Within r2SCAN+rVV10, Mn₆CN₂ [Pnnm] is found to have a maximum magnetic moment on an individual atom of 2.91 Bohr magnetons, a spontaneous magnetization of 0.00 T, a Fermi-level spin polarization magnitude of 0.00 % and an energy change from FM to the most stable non-FM ordering of -53 meV per magnetic atom.